DFT results

| compound | space group | case | theory | result |
|---|---|---|---|---|
| LiBeSb | F-43m | temperature: 300, grain: 50 | r²SCAN | lattice thermal conductivity in its best direction at 300 K by the Boltzmann equation in r2SCAN 10.11 W/(m K); lattice thermal conductivity in its worst direction at 300 K by the Boltzmann equation in r2SCAN 10.11 W/(m K); ratio of the best direction's lattice thermal conductivity to the worst's at 300 K by the Boltzmann equation in r2SCAN 1.00; mean lattice thermal conductivity with one isotope of each element at 300 K by the Boltzmann equation in r2SCAN 10.28 W/(m K); mean width of the phonons, as a share of their frequency, at 300 K by the Boltzmann equation in r2SCAN 1.8 %; free path beyond which half of the heat is carried at 300 K by the Boltzmann equation in r2SCAN 45.9 nm |
| CuAu-ordered GaCuS$_2$ | P$\bar{4}$m2 | temperature: 300 | r²SCAN | lattice thermal conductivity in its best direction at 300 K by the Boltzmann equation in r2SCAN 13.38 W/(m K); mean lattice thermal conductivity with one isotope of each element at 300 K by the Boltzmann equation in r2SCAN 12.67 W/(m K); share of the heat-carrying phonons' scattering that is by four-phonon collisions at 300 K by the Boltzmann equation in r2SCAN 14 %; free path beyond which half of the heat is carried at 300 K by the Boltzmann equation in r2SCAN 178.1 nm |
| ZrCaO$_3$ | R3c | temperature: 300 | r²SCAN | lattice thermal conductivity in its best direction at 300 K by the Boltzmann equation in r2SCAN 8.85 W/(m K); lattice thermal conductivity in its worst direction at 300 K by the Boltzmann equation in r2SCAN 8.46 W/(m K); ratio of the best direction's lattice thermal conductivity to the worst's at 300 K by the Boltzmann equation in r2SCAN 1.05; mean lattice thermal conductivity with one isotope of each element at 300 K by the Boltzmann equation in r2SCAN 8.80 W/(m K); mean width of the phonons, as a share of their frequency, at 300 K by the Boltzmann equation in r2SCAN 1.9 %; share of the lattice thermal conductivity that is tunnelling between modes at 300 K by the Boltzmann equation in r2SCAN 5 % |
| GaRbSe$_2$ | C2/c | temperature: 300 | r²SCAN | lattice thermal conductivity in its best direction at 300 K by the Boltzmann equation in r2SCAN 1.47 W/(m K); mean lattice thermal conductivity with one isotope of each element at 300 K by the Boltzmann equation in r2SCAN 0.67 W/(m K); share of the heat-carrying phonons' scattering that is by four-phonon collisions at 300 K by the Boltzmann equation in r2SCAN 25 %; free path beyond which half of the heat is carried at 300 K by the Boltzmann equation in r2SCAN 3.6 nm |
| OsLa$_4$Br$_4$ | C2/c | temperature: 300 | r²SCAN | lattice thermal conductivity in its best direction at 300 K by the Boltzmann equation in r2SCAN 0.72 W/(m K); lattice thermal conductivity in its worst direction at 300 K by the Boltzmann equation in r2SCAN 0.39 W/(m K); ratio of the best direction's lattice thermal conductivity to the worst's at 300 K by the Boltzmann equation in r2SCAN 1.86; mean lattice thermal conductivity with one isotope of each element at 300 K by the Boltzmann equation in r2SCAN 0.50 W/(m K); mean width of the phonons, as a share of their frequency, in r2SCAN at 300 K 4.2 %; share of the lattice thermal conductivity that is tunnelling between modes in r2SCAN at 300 K 28 % |
| weberite-type TaSm$_3$O$_7$ | C222$_1$ | temperature: 300 | r²SCAN | lattice thermal conductivity in its best direction at 300 K by the Boltzmann equation in r2SCAN 4.16 W/(m K); mean lattice thermal conductivity with one isotope of each element at 300 K by the Boltzmann equation in r2SCAN 3.03 W/(m K); share of the heat-carrying phonons' scattering that is by four-phonon collisions at 300 K by the Boltzmann equation in r2SCAN 16 %; free path beyond which half of the heat is carried at 300 K by the Boltzmann equation in r2SCAN 34.4 nm |
| Sm$_2$SiO$_4$Te | P2$_1$/c | - | r²SCAN | lattice thermal conductivity in its best direction at 300 K by the Boltzmann equation in r2SCAN 2.39 W/(m K); free path beyond which half of the heat is carried at 300 K by the Boltzmann equation in r2SCAN 32.5 nm; mean lattice thermal conductivity with one isotope of each element at 300 K by the Boltzmann equation in r2SCAN 1.99 W/(m K); share of the heat-carrying phonons' scattering that is by four-phonon collisions at 300 K by the Boltzmann equation in r2SCAN 9 % |
| Ba$_4$OBr$_6$ | P6$_3$mc | temperature: 300 | r2SCAN+rVV10 | lattice thermal conductivity in its best direction at 300 K by the Boltzmann equation in r2SCAN 0.73 W/(m K); mean lattice thermal conductivity with one isotope of each element at 300 K by the Boltzmann equation in r2SCAN 0.73 W/(m K); share of the heat-carrying phonons' scattering that is by four-phonon collisions at 300 K by the Boltzmann equation in r2SCAN 12 %; free path beyond which half of the heat is carried at 300 K by the Boltzmann equation in r2SCAN 15.4 nm |
| PtCo$_2$CaO$_6$ | Cmcm | temperature: 300 | r²SCAN | lattice thermal conductivity in its best direction at 300 K by the Boltzmann equation in r2SCAN 37.41 W/(m K); lattice thermal conductivity in r2SCAN at 300 K in the worst direction 6.18 W/(m K); ratio of the lattice thermal conductivity in r2SCAN at 300 K in the best direction to that in the worst 6.1; mean lattice thermal conductivity with one isotope of each element at 300 K by the Boltzmann equation in r2SCAN 24.94 W/(m K); mean width of the phonons, as a share of their frequency, in r2SCAN at 300 K 0.6 %; share of the heat-carrying phonons' scattering that is by four-phonon collisions at 300 K by the Boltzmann equation in r2SCAN 5 % |
| rhombohedral LaGaO3 | R-3c | temperature: 300 | r²SCAN | lattice thermal conductivity in its best direction at 300 K by the Boltzmann equation in r2SCAN 3.97 W/(m K); lattice thermal conductivity in its worst direction at 300 K by the Boltzmann equation in r2SCAN 3.05 W/(m K); ratio of the best direction's lattice thermal conductivity to the worst's at 300 K by the Boltzmann equation in r2SCAN 1.30; mean lattice thermal conductivity with one isotope of each element at 300 K by the Boltzmann equation in r2SCAN 3.36 W/(m K); mean width of the phonons, as a share of their frequency, in r2SCAN at 300 K 3.9 %; share of the lattice thermal conductivity that is tunnelling between modes at 300 K by the Boltzmann equation in r2SCAN 16 % |
| K2Li3TlO4 | P-1 | temperature: 300 | r²SCAN | lattice thermal conductivity in its best direction at 300 K by the Boltzmann equation in r2SCAN 1.40 W/(m K); mean lattice thermal conductivity with one isotope of each element at 300 K by the Boltzmann equation in r2SCAN 1.22 W/(m K); share of the heat-carrying phonons' scattering that is by four-phonon collisions at 300 K by the Boltzmann equation in r2SCAN 18 %; free path beyond which half of the heat is carried at 300 K by the Boltzmann equation in r2SCAN 11.2 nm |
| SrNiCo2O6 | C2/m | temperature: 300 | r2SCAN+U | lattice thermal conductivity in its best direction at 300 K by the Boltzmann equation in r2SCAN 49.53 W/(m K); lattice thermal conductivity in r2SCAN at 300 K in the worst direction 7.23 W/(m K); ratio of the lattice thermal conductivity in r2SCAN at 300 K in the best direction to that in the worst 6.9; mean lattice thermal conductivity with one isotope of each element at 300 K by the Boltzmann equation in r2SCAN 33.51 W/(m K); mean width of the phonons, as a share of their frequency, at 300 K by the Boltzmann equation in r2SCAN 0.5 %; free path beyond which half of the heat is carried at 300 K by the Boltzmann equation in r2SCAN 36.7 nm |